Calculated properties

[r2SCAN meta-GGA] cubic NiBiSe (P2_13): average linear thermal expansion coefficient at 300 K = 12.3 ppm/K, mean CLTE, 300 K to 1000 K = 12.9 ppm/K, full-QHA average linear expansion coefficient α at 300 K = 13.2 ppm/K, electronic contribution to the thermal expansion coefficient = 0.1 ppm/K, mean Gruneisen coefficient γ(300 K) = 1.62, thermal pressure slope α_V·K_T at 300 K = 3.3 MPa/K